First-principles data

MgRu2O6 (space group P42/mnm) | r²SCAN | vibrational free energy (50 K): 74 meV/atom | vibrational free energy (100 K): 74 meV/atom | vibrational free energy (200 K): 68 meV/atom | vibrational free energy (298 K): 55 meV/atom | vibrational free energy (600 K): -18 meV/atom | vibrational free energy (1000 K): -169 meV/atom
BaCaSc$_2$F$_{10}$ (space group No. 139) | r²SCAN | vibrational free energy (50 K): 51 meV/atom | vibrational free energy (100 K): 49 meV/atom | vibrational free energy (200 K): 38 meV/atom | vibrational free energy (298 K): 18 meV/atom | vibrational free energy (600 K): -81 meV/atom | vibrational free energy (1000 K): -271 meV/atom
Ho$_3$Mn$_3$Ga$_2$Si (space group No. 189) | r²SCAN | vibrational free energy (50 K): 27 meV/atom | vibrational free energy (100 K): 23 meV/atom | vibrational free energy (200 K): 2 meV/atom | vibrational free energy (298 K): -31 meV/atom | vibrational free energy (600 K): -173 meV/atom | vibrational free energy (1000 K): -422 meV/atom
BaAl$_2$S$_4$ (space group No. 125) | r²SCAN+rVV10 | vibrational free energy (50 K): 46 meV/atom | vibrational free energy (100 K): 43 meV/atom | vibrational free energy (200 K): 28 meV/atom | vibrational free energy (298 K): 4 meV/atom | vibrational free energy (600 K): -110 meV/atom | vibrational free energy (1000 K): -319 meV/atom
MgHfIrAl (space group No. 216) | r²SCAN | vibrational free energy (50 K): 38 meV/atom | vibrational free energy (100 K): 35 meV/atom | vibrational free energy (200 K): 19 meV/atom | vibrational free energy (298 K): -8 meV/atom | vibrational free energy (600 K): -130 meV/atom | vibrational free energy (1000 K): -350 meV/atom
BaAl$_4$O$_7$ (space group No. 15) | r²SCAN | vibrational free energy (50 K): 84 meV/atom | vibrational free energy (100 K): 82 meV/atom | vibrational free energy (200 K): 75 meV/atom | vibrational free energy (298 K): 61 meV/atom | vibrational free energy (600 K): -14 meV/atom | vibrational free energy (1000 K): -165 meV/atom
MgZnGe$_2$O$_6$ (space group No. 15) | r²SCAN | vibrational free energy (50 K): 74 meV/atom | vibrational free energy (100 K): 73 meV/atom | vibrational free energy (200 K): 65 meV/atom | vibrational free energy (298 K): 51 meV/atom | vibrational free energy (600 K): -29 meV/atom | vibrational free energy (1000 K): -188 meV/atom
Gd$_3$BiO$_7$ (space group No. 2) | r²SCAN | vibrational free energy (50 K): 55 meV/atom | vibrational free energy (100 K): 53 meV/atom | vibrational free energy (200 K): 42 meV/atom | vibrational free energy (298 K): 21 meV/atom | vibrational free energy (600 K): -78 meV/atom | vibrational free energy (1000 K): -267 meV/atom
BaMnRhO$_6$ (space group No. 149) | r²SCAN | vibrational free energy (50 K): 66 meV/atom | vibrational free energy (100 K): 64 meV/atom | vibrational free energy (200 K): 54 meV/atom | vibrational free energy (298 K): 36 meV/atom | vibrational free energy (600 K): -53 meV/atom | vibrational free energy (1000 K): -226 meV/atom
MgAgAs-type LuNiSb | r²SCAN | vibrational free energy (50 K): 26 meV/atom | vibrational free energy (100 K): 22 meV/atom | vibrational free energy (200 K): 1 meV/atom | vibrational free energy (298 K): -31 meV/atom | vibrational free energy (600 K): -173 meV/atom | vibrational free energy (1000 K): -421 meV/atom
CuAsOSe (space group No. 4) | r²SCAN | vibrational free energy (50 K): 39 meV/atom | vibrational free energy (100 K): 34 meV/atom | vibrational free energy (200 K): 13 meV/atom | vibrational free energy (298 K): -17 meV/atom | vibrational free energy (600 K): -152 meV/atom | vibrational free energy (1000 K): -389 meV/atom
AuTa$_2$F$_{12}$ (space group No. 2) | r²SCAN+rVV10 | vibrational free energy (50 K): 52 meV/atom | vibrational free energy (100 K): 48 meV/atom | vibrational free energy (200 K): 32 meV/atom | vibrational free energy (298 K): 6 meV/atom | vibrational free energy (600 K): -109 meV/atom | vibrational free energy (1000 K): -319 meV/atom